First-principles data

NaCaAlIrO6 (P4/n) / r²SCANh / magnetic moment 0.00 μB/formula unit
RuIrAg2Al5 (Pmm2) / PBE (remark: another spin order may be lower) / net moment per formula unit 0.77 μB
half-Heusler SnPtZr / r²SCAN+rVV10 / net moment m per formula unit 0.00 μB
L12 Pt3Y (Pm-3m) / PBEsol / magnetic moment 0.00 μB per formula unit
BiSnMn3 (R-3m) / r2SCAN / total magnetic moment per formula unit 0.00 μB
Ga3MoZr (P-1) / r2SCAN / total moment μ_tot 0.00 μB per formula unit
PtNi (R-3m) / BLYP / total spin moment 0.99 μB/formula unit
AlPtMg2 (P6_3/mmc) / r2SCAN / magnetic moment 0.00 μB per formula unit
Pd5Co3 (P4/mmm) / r2SCAN / magnetic moment 7.83 μB per formula unit
Ti7Se (Fm-3m) / r2SCAN / magnetic moment 0.00 μB per formula unit
Ca3K2Ge8 (R-3m) / r2SCAN / net moment 0.00 μB/formula unit
Pt2Se3 (R-3m) / r2SCAN / magnetic moment per formula unit 0.00 μB
BiLa4O4I (C2/m) / r²SCAN+rVV10 / net moment per formula unit 0.00 μB
V3TiN4 (Cmmm) / r2SCAN / magnetic moment 0.00 μB/formula unit
MnSrCs2Br6 (P-3m1) / WC (remark: other calculations of this phase find no net moment) / net magnetic moment 5.0 μB per formula unit
HfInSbS5 (P3m1) / r²SCAN+rVV10 / total spin moment per formula unit 0.00 μB
CrB2O4 (C2/c) / r²SCAN+U / net moment m per formula unit 0.00 μB
CdRh4Gd (F-43m) / r2SCAN / net magnetic moment 6.98 μB/formula unit
Mg8Sr3Er (P-4m2) / PBEsol (remark: doubtful: the run may have ended in a false, metastable or unconverged electronic or spin state; another spin order may be lower) / net magnetic moment 2.37 μB per formula unit
AlCrAc2O6 (P4/mmm) / WC+U (remark: not the ground state) / total spin moment per formula unit 3.0 μB
BeCo2YB5 (Imm2) / PBE / net moment m per formula unit 0.00 μB
MnZnTe2 (P4/nmm) / r²SCAN+rVV10 / total magnetic moment per formula unit 0.00 μB
half-Heusler BiPdSc / PBE / magnetic moment 0.00 μB per formula unit
Co2Lu3Si3 (Cmcm) / PBE / total spin moment 0.00 μB/formula unit
Na3SrS2O8F (Fmm2) / PBEsol / net moment per formula unit 0.00 μB
Cr2BaCl6 (Cmcm) / PBE / net moment per formula unit 8.00 μB
Mn3Ta2O8 (I41/a) / vdW-DF2 (remark: in its own antiferromagnetic order) / net moment 0.00 μB/formula unit
ScIn4N5 (R3m) / r2SCAN / total moment μ_tot 0.00 μB per formula unit
VNa2I3F (Immm) / r2SCAN (remark: another spin order may be lower) / magnetic moment 3.00 μB per formula unit
Co2MgSrSi2 (P-3m1) / r2SCAN (remark: another spin order may be lower) / net moment 1.09 μB/formula unit
Al2La2SrO7 (Cmmm) / r²SCAN+rVV10 / total magnetic moment 0.00 μB per formula unit
Cu3Nd2O6 (C2/m) / r²SCAN+U (remark: 4f moments left out) / net moment m per formula unit 0.00 μB